Simulation summary

Crystal & Symmetry & Theory & Remark & Energy of mixing from LiCl and LiF in the Fm-3m structure [meV/atom] \\
\hline
Li$_{2}$ClF & P4/mmm, #123 & DFT-PBEsol & doubtful: the cell and its end members may not have kept one structure & 174.7 \\